Formula	Symmetry	Case	Functional	γ_surf [J/m2]
tetragonal LaAu3In4	P4/mmm	(101) facet	GGA-PBEsol	0.9
rhombohedral InGeTe2	R-3m	(10-14) facet	r2SCAN meta-GGA	0.2